Calculated properties

Hf2CN (R-3m)
functional: r2SCAN
conventional cell volume (hexagonal axes, 12 atoms): 144.5 Å³

Cu2Ca3Ge3O12 (Ia-3d, #230)
functional: r²SCAN+rVV10
unit cell volume (Z = 8): 1821 Å³

Sc2TeS (R-3m)
functional: PBEsol
volume of the conventional unit cell (hexagonal axes): 245.6 Å³
number of formula units Z: 3

ZrRbCsBr3I3 (C2, #5)
functional: PET-OMAD-S (machine-learned potential)
cell volume (Z = 2): 692.0 Å³

Pt8PTe7 (P-4m2)
functional: r2SCAN
cell volume V (16 atoms): 410.4 Å³

Sr3GaP3 (Cmce)
functional: r²SCANh
unit cell volume: 1495 Å³
number of formula units Z: 8
volume per atom: 26.69 Å³

Li2ScTaCo4 (R-3m)
functional: PBE
cell volume (hexagonal axes, 24 atoms): 307.0 Å³

IrTaSi2 (Pmn21, #31)
functional: MACE-MPA-0 (machine-learned potential)
unit-cell volume (8 atoms): 113.1 Å³